Simulation summary

We ran hybrid DFT (HSE06) on orthorhombic magnesium cadmium zinc selenide (Mg$_2$CdZn$_2$Se$_5$) (Imm2) and found that its cell volume is 511.2 Å³, its number of formula units Z is 2 and its volume per atom is 25.56 Å³.
We ran HSE06+D3(BJ) on monoclinic C12 Cl8 N4 O2 (C2/m) and found that its cell volume is 837.9 Å³ and its number of atoms in the cell is 52.
When TaNi2Si2 (I4/mmm) is calculated with MACE-MPA-0 (machine-learned potential), the unit cell volume (Z = 2) is 127.4 Å³.
We ran DFT (r2SCAN) on xenotime YPO$_4$ and found that its unit-cell volume is 286.3 Å³ and its number of atoms in the cell is 24.
We ran PET-MAD-S 1.6 (machine-learned potential) on PbCdSTe (R3m) and found that its cell volume V (hexagonal axes) is 326.6 Å³, its number of atoms in the cell is 12 and its volume per atom is 27.22 Å³.
When tetragonal lithium vanadium bromide (LiVBr$_4$) (I4$_1$md) is calculated with DFT (PBEsol), the volume of the conventional unit cell is 566.3 Å³ and the number of atoms in the cell is 24.
We ran DFT (r2SCAN) on monoclinic CoGe and found that its conventional cell volume is 207.4 Å³ and its number of atoms in the cell is 16.
When tetragonal Mo-Ni-Zn compound MoNi$_{12}$Zn$_3$ (P4/mmm) is calculated with DFT (r2SCAN), the unit cell volume (16 atoms) is 178.2 Å³.
When orthorhombic tin germanide (SnGe$_3$) (Imm2) is calculated with r2SCAN+rVV10, the unit cell volume (16 atoms) is 407.2 Å³ and the volume per atom is 25.45 Å³.
We ran DFT (PBE) on orthorhombic Ta-Ni compound TaNi$_3$ (Pmmn) and found that its volume of the unit cell (8 atoms) is 98.95 Å³.
We ran r2SCAN+rVV10 on rhombohedral cadmium antimonide (Cd$_7$Sb$_2$) (R$\bar{3}$m) and found that its volume of the unit cell (hexagonal axes) is 665.8 Å³ and its number of formula units Z is 3.
When orthorhombic B8 Be3 N6 O6 (Pmm2) is calculated with DFT (r2SCAN), the conventional cell volume (Z = 1) is 193.0 Å³.
We ran rVV10 on monoclinic hafnium vanadium telluride (Hf$_2$VTe$_6$) (C2/m) and found that its unit cell volume (Z = 2) is 550.0 Å³.
When YCu2Sn (Fm-3m) is calculated with PET-OMAD-S (machine-learned potential), the unit cell volume (Z = 4) is 279.5 Å³.
We ran PET-MAD-S 1.6 (machine-learned potential) on tetragonal As4 C1 Zr4 (I4/mmm) and found that its cell volume is 471.8 Å³, its number of formula units Z is 2 and its volume per atom is 26.21 Å³.
We ran r2SCAN+rVV10 on trigonal zirconium telluride (Zr$_5$Te$_6$) (P$\bar{3}$m1) and found that its cell volume (33 atoms) is 852.1 Å³.
We ran PET-OMat-S (machine-learned potential) on orthorhombic barium strontium nickel hydride (Ba$_3$SrNi$_2$H$_8$) (Amm2) and found that its conventional cell volume (28 atoms) is 472.6 Å³ and its volume per atom is 16.88 Å³.
When ZrGe2 (Cmmm) is calculated with DFT (r2SCAN), the conventional cell volume (12 atoms) is 220.8 Å³ and the volume per atom is 18.40 Å³.
We ran r2SCAN+rVV10 on tetragonal yttrium platinum bromide (YPtBr) (P4/nmm) and found that its unit cell volume (Z = 2) is 139.6 Å³ and its volume per atom is 23.26 Å³.
When tetragonal tantalum rhenium carbide (Ta$_4$Re$_3$C$_4$) (I4/mmm) is calculated with DFT (PBEsol), the conventional cell volume is 264.4 Å³ and the number of formula units Z is 2.
We ran DFT (r2SCAN) on tetragonal Hg-Cd compound Hg$_2$Cd (I4/mmm) and found that its volume of the conventional unit cell is 143.1 Å³ and its number of atoms in the cell is 6.
We ran revPBE+D3 on monoclinic Cl7 Nb3 Se5 (P2$_1$/m) and found that its volume of the unit cell (30 atoms) is 705.3 Å³.
When Y3Mn5Fe (Imma) is calculated with DFT (r2SCAN), the volume of the unit cell (36 atoms) is 705.2 Å³.
When rhombohedral As1 Ga1 In1 P1 (R3m) is calculated with DFT (PBE), the unit cell volume (hexagonal axes) is 301.0 Å³, the number of formula units Z is 3 and the volume per atom is 25.08 Å³.